DFT results

Formula; Space group; Theory; Result
AgTiMoO6; P1; DFT-HSE06; sizes of the largest moments within atomic spheres (Ag) 0.52 μB
MnBaP2O7; P2_1/c, monoclinic; DFT-HSE06; sizes of the largest moments within atomic spheres (Mn) 4.19 μB
Sr2La2CuMnO8; P4/mmm; DFT-HSE06; "sizes of the largest moments within atomic spheres (Mn) 3.11 μB; sizes of the largest moments within atomic spheres (Cu) 0.86 μB; sizes of the largest moments within atomic spheres (O) 0.13 μB"
TiPdNi2O6; R3, rhombohedral; DFT-HSE06; sizes of the largest moments within atomic spheres (Ni) 1.69 μB